Computed values

Within r2SCAN meta-GGA, Cu₂GeO₃ [Cc] (remark: doubtful: the gap is so narrow that the bands may be inverted) is found to have an effective mass of electrons of 0.73 m0.
ZrO2 [P42/nmc] (gap: own, wavelength: 589, thickness: 500) was studied in r2SCAN+rVV10 with independent particles and r2SCAN+rVV10's gap, where absorption reaches 1 per μm (remark: by direct transitions alone, 0.11 eV above the indirect gap), where its photon energy at which the absorption coefficient reaches 1 μm⁻¹ equals 4.71 eV.
BaAu₂Si [I4̄2d] was studied in r2SCAN meta-GGA, where its calculated SOC-corrected band gap equals 0.00 eV.
amorphous 42.9Ta₂O₅·48.6ZrO₂·8.6TeO₂ was studied in r2SCAN+rVV10 (remark: a learned potential made the glass), where its gravimetric density equals 6.931 g/cm^3, its elastic modulus (E) equals 105.296 GPa, its average cation coordination number equals 5.872, its bond length averaged over all bonds equals 2.029 Å and its E_form equals -3.118 eV per atom.